We ran r²SCAN on GaFrH3 in C2/m and found that its electron mass (at 3° from a) is 0.35 m_e, its electron mass (along b) is 0.40 m_e and its electron mass (at 3° from the normal to the ab plane) is 0.49 m_e.
When CaMnP2O7 in P-1 is calculated with r2SCAN+U and HSE06, the strongest infrared line is 1131 cm-1, the strongest infrared line's intensity is 1263 km/mol, the total infrared intensity is 7454 km/mol and the highest polar longitudinal frequency is 1234 cm-1.
When ZnMgK2F6 in Fm-3m is calculated with r2SCAN+rVV10, the density is 3.68 g/cm³, the energy above competing phases is 1 meV/atom and the cohesive energy is 4.30 eV/atom.
We ran r²SCAN on GaAuV2 in P4/mmm and found that its reflectance (450 nm) is 54 %, its reflectance (550 nm) is 49 %, its reflectance (633 nm) is 46 % and its reflectance (650 nm) is 46 %.